Computed values

compound & symmetry & functional & result \\
\hline
TlBiF4 & P2_1/m & DFT-r2SCAN & mean Bader charge (Tl) 0.86 e; mean Bader charge (Bi) 2.28 e; mean Bader charge (F) -0.78 e \\
NbS2Br2 & C2/m & r2SCAN+rVV10 & mean Bader charge (Nb) 1.76 e; mean Bader charge (S) -0.34 e; mean Bader charge (Br) -0.54 e \\